Compound; Symmetry; Method; Remark; Result
Y₂AgAl₃; Cm; DFT (PBEsol); -; total spin moment per formula unit 0.00 μB
KVO₃·H₂O; Pna2₁; r2SCAN meta-GGA; -; magnetic moment per formula unit 0.00 μB
CsCl-type ScRh; -; r2SCAN meta-GGA; -; magnetic moment 0.00 μB/formula unit
Cs₃Co₂O₅; P1; r2SCAN+U; -; total spin moment 1.0 μB/formula unit
ScZnAl; Imma; r2SCAN meta-GGA; -; net moment per formula unit 0.00 μB
MgAu₂Sn; Fm3̄m; DFT (PBE); -; net moment per formula unit 0.00 μB
Mn3FeNiBi2; Ima2; r2SCAN meta-GGA; -; net magnetic moment 15.09 μB/formula unit
KLaTe₂; R3̄m; r2SCAN meta-GGA; -; magnetic moment 0.00 μB/formula unit
Mg7Sc16SbO32; P-43m; r2SCAN0; -; M_tot per f.u. 0.00 μB
Nb₃In; P2/m; r2SCAN meta-GGA; -; M_tot per f.u. 0.00 μB
HfCo₃; Pm3̄m; DFT (PBEsol); -; total spin moment 2.66 μB per formula unit
CuMoF₆; R3̄; GAM; another spin order may be lower; net magnetic moment 1.00 μB/formula unit
Zr₆Nb₂O₁₇; C2; r2SCAN meta-GGA; -; net magnetic moment 0.00 μB per formula unit
FePt; R-3m; DFT (PBEsol); -; total spin moment 3.10 μB/formula unit
Ta₄PtSi; P4/nbm; DFT (PBE); -; total magnetic moment 0.00 μB/formula unit
Ba₅Pd₄Cu₄; R3̄m; r2SCAN+rVV10; -; total spin moment 0.00 μB per formula unit